Within r2SCAN, the Si(Nb) defect in amorphous Nb2O5 (mean over sites, Fermi level at the valence band's top, against Si and bcc Nb) (remark: the same calculation in HSE06 failed its lab check; a learned potential made the glass) is found to have a formation energy (charge 0) of 2.58 eV, a formation energy (charge -1) of 3.08 eV, a formation energy (charge -2) of 6.29 eV and a formation energy (charge -3) of 9.62 eV.
Ca2AuGa4Al3 (P-4m2) was studied in r2SCAN, where its permittivity at 633 nm (ε1) equals 0.81 and its permittivity at 633 nm (ε2) equals 23.
Within MACE-MPA-0 (machine-learned potential), V2Co2PtNi3 (I4mm) is found to have a volume of 12.1 Å³ per atom.
Within PBEsol, ZnCd2S2Te (Cm, monoclinic) is found to have a bulk modulus of 57 GPa.
AlBiSCl4 (I-4, tetragonal) was studied in r²SCAN + SOC, where its valence spin splitting equals 0.00 meV and its conduction spin splitting equals 12 meV.
Holes in NH4La(SO4)2 (P21/m) was studied in HSE06 + SOC (remark: The holes are so heavy that they may hop rather than move in bands, which the calculation assumes), where its Seebeck coefficient at 300 K (doping 1e+18 per cm³) equals 759 μV/K, its Seebeck coefficient at 300 K (doping 1e+19 per cm³) equals 561 μV/K, its Seebeck coefficient at 300 K (doping 1e+20 per cm³) equals 365 μV/K and its Seebeck coefficient at 300 K (doping 1e+21 per cm³) equals 183 μV/K.
Within r2SCAN, IrNd2K2O7 (R-3c, rhombohedral) is found to have a shear modulus of 42.0 GPa, a Young's modulus of 108 GPa, a Poisson ratio of 0.29, a density of 6.29 g/cm³, a hydrostatic bulk modulus of 84.3 GPa and a universal anisotropy index of 0.17.
Within r2SCAN, PaO5P (C2/c, monoclinic) is found to have a hole mass (along c) of 1.5 m_e, a hole mass (normal to the bc plane) of 11 m_e and a hole mass (along b) of 12 m_e.
Within r²SCAN+rVV10, antiperovskite InSc3N (Pm-3m, cubic) is found to have a formation energy of -1.33 eV per atom.
Cu3VS4(110) on top of gadolinium oxide (110) was studied in r²SCAN+rVV10 with HSE06 band edges (remark: 4f levels left out), where its valence offset (film less substrate) equals 1.82 eV and its conduction offset (film less substrate) equals -1.57 eV.
Within PBEsol+D3(BJ), Al2Ga2InAs5 (I-4m2, tetragonal) is found to have a volume of 23.2 Å³ per atom.
Within r2SCAN, Ca2Ta2O7 (Fd-3m) (-1.5% uniaxial strain along [111]) (remark: without LO-TO splitting) is found to have a highest zone-center phonon frequency of 934 cm⁻¹.
Within r²SCAN+rVV10 shifted to the HSE06 gap, CrGaTe3 (Pnma, orthorhombic) is found to have a computed onset above band gap of 0.34 eV, an onset of direct absorption at 10 per μm of 1.68 eV, a direct absorption at 589 nm of 25 per μm and an efficiency of an ideal solar cell 0.5 μm thick by direct absorption of 19.3 %.
The 193Ir Mössbauer spectrum of IrNi2 (P-3m1, trigonal) was studied in r2SCAN, where its isomer shift against Ir metal (Ir) equals 0.83 mm/s.
Within r2SCAN, copper germanide (Cu3Ge) (Imm2, orthorhombic) is found to have a width of hyperbolic range of 0.00 eV and a mean interband ε2 from 800 to 2500 nm of 33.
Within r²SCAN+rVV10 shifted to the HSE06 gap, OsKH2Br8 (P-1, triclinic) is found to have a refractive index at long wavelengths of 2.22, an electronic permittivity of 4.94, a refractive index at 589 nm of 2.29, a birefringence at long wavelengths of 0.146, a birefringence at 589 nm of 0.204 and an onset of direct absorption at 1 per μm of 1.65 eV.